* AgInAs2O7 (C2/c): r2SCAN meta-GGA me* (12° from [100]) 0.33 m₀, me* along b 0.34 m₀, conduction-band effective mass at 12° from the normal to the (001) plane 0.37 m₀
* C16H12O3 (P21): r²SCAN+rVV10 E_f -0.16 eV/atom
* CdLaRbS3 (Cmcm, No. 63): r²SCAN+rVV10 Cd–S nearest-neighbor distance 2.49 Å, La–S nearest-neighbor distance 2.90 Å, Rb–S nearest-neighbor distance 3.36 Å
* BaO4W (P2_1/m, No. 11): r2SCAN meta-GGA E_f -2.80 eV/atom; vs observed: BaO4W (I41/a): formation enthalpy -402 kcal/mol (298 K)
* Cs2Rb2OCl2 (I4/mmm): r²SCAN+rVV10 Rb–O nearest-neighbor distance 2.68 Å, Cs–O nearest-neighbor distance 2.73 Å, Rb–Cl nearest-neighbor distance 3.49 Å
* Co4CrNi (P4/mmm, No. 123): r2SCAN meta-GGA first-neighbor distance r(Co–Co) 2.45 Å, first-neighbor distance r(Cr–Cr) 2.46 Å, first-neighbor distance r(Ni–Ni) 2.46 Å
* BaSe2 (C2/m): HSE06 hybrid DFT calculated direct band gap 1.46 eV, calculated band gap with SOC 1.45 eV
* ZnSeO3 (Pnma), interstitial O: r²SCAN with HSE06 band edges (remark: further charges may be stable) (0/2−) thermodynamic transition level above the valence band edge 2.77 eV, (0/2−) thermodynamic transition level below the conduction band edge 2.41 eV
* Y2O3 glass, Mg_{i}: HSE06 hybrid DFT (remark: this method missed its lab check; a learned potential made the glass) SD of vertical charge transition level from E_VBM across defect sites (q: 0 → +1) 0.33 eV
* Nb4InSnC2 (P-6m2): r2SCAN meta-GGA real part of the dielectric function at 633 nm 4.7, absorptive part ε2 of the complex permittivity for 633 nm light 17
* C6H10Cu4I4N8S2 (P-1): r²SCAN+rVV10 in-plane electron effective mass 15 m₀, electron effective mass for density of states calculations 8.7 m₀, effective density of states for electrons at T = 300 K 6.4e+20 cm^-3, energy separation to the next conduction band 0.17 eV, effective mass (holes) 6.3 m₀, in-plane effective mass of holes 4.3 m₀
* OSeW (P3m1, No. 156): r²SCAN+rVV10 crystallographic density Dx 9.43 g/cc, energy above the lowest-energy combination of other phases 243 meV atom⁻¹, energy of cohesion 5.79 eV/atom
* AlI5In2 (C2/m, No. 12), (110) face: r2SCAN meta-GGA E_vac − E_VBM 6.04 eV
* Ag3BiO3 (I4_1, No. 80): r²SCAN+SOC valence-band spin-splitting energy 6 meV, valence-band spin-splitting strength αv 0.09 eV Å, spin splitting ΔCB 1 meV
* P5Tm (P2_1/m, No. 11): r²SCAN+SOC (remark: The undoped crystal's own electrons and holes change the coefficient by 10 μV/K or more up to 10¹⁹ per cm³ at 600 K and up to 10²⁰ at 900 K, and the second set's often at heavier doping and lower temperature too. Those values, of which some even have their sign reversed, hang on the gap, and on giving electrons and holes the same relaxation time. r2SCAN usually makes a gap too narrow. In the DFT code and without spin-orbit coupling, HSE06 gives these bands a gap of 0.69 eV) Seebeck coefficient S of the undoped material at 300 K along the principal axis of lowest conductivity 155 uV/K, Seebeck coefficient S of the undoped material at 600 K along the principal axis of lowest conductivity 54 uV/K, Seebeck coefficient S of the undoped material at 900 K along the principal axis of lowest conductivity -2 uV/K
* As2IrMgSe6 (P2_1, No. 4): r²SCAN+rVV10 crystallographic density Dx 6.00 g/cc, energy above the lowest-energy combination of other phases 66 meV atom⁻¹, energy of cohesion 3.63 eV/atom
* AsKMn (P4/nmm, No. 129), at 4.5 GPa: PET-OMat-S (machine-learned potential) (remark: doubtful: it relaxed to a cell whose proportions differ from the given one's by over 8%) C44 16.32 GPa, Poisson's ratio (Voigt–Reuss–Hill average) 0.308, longitudinal sound speed in the polycrystalline material 4.156 km s⁻¹, polycrystalline shear wave velocity 2.188 km s⁻¹, Debye temperature from elastic constants 265.9 K
* Fe2GaPd6 (C2/m, No. 12): r2SCAN meta-GGA Fe-site Vzz -5.06 ×10²¹ V/m², Fe-site field-gradient asymmetry parameter 0.03, Ga-site Vzz 3.18 ×10²¹ V/m², Ga-site field-gradient asymmetry parameter 0.60, Ga quadrupolar coupling magnitude 13.1 MHz, highest Ga NQR frequency 6.95 MHz
* Cr2HfMnS6 (R3, No. 146): r²SCAN+SOC Hf orbital magnetic moment (spin quantization axis along a) -0.004 Bohr magnetons
* As2CrCu3 (P-4m2, No. 115): GGA-PBEsol lowest optical-branch frequency at the BZ center (negative for an imaginary mode) 80.59 1/cm
* Ag2AlInSe4 (I-4, No. 82): r²SCAN+rVV10 average Bader volume of Ag 23.5 Å³, average Bader volume of In 20.8 Å³, average Bader volume of Al 6.3 Å³, average Bader volume of Se 33.3 Å³
* GaLa2Ni3 (P-6m2, No. 187): GGA-PBEsol density of states N(E) averaged over approximately EF ± 0.2 eV 0.891 states/eV per atom, free-carrier plasma energy averaged over all directions 3.262 eV, in-plane Drude plasma frequency 3.522 eV, Drude plasma energy ħω_p along the c axis 2.664 eV, ρ0λ averaged over transport directions 16.19 10⁻¹⁶ Ω m², bulk resistivity × MFP, basal plane 13.21 10⁻¹⁶ Ω m²
* RbCdPdF6 (Imma): r2SCAN meta-GGA average electron effective mass 2.40 m₀
* LiNp5S8 (P1, No. 1), recoil-free γ-ray resonance absorption by neptunium-237: r2SCAN meta-GGA average isomer shift relative to NpAl2 26 mm/s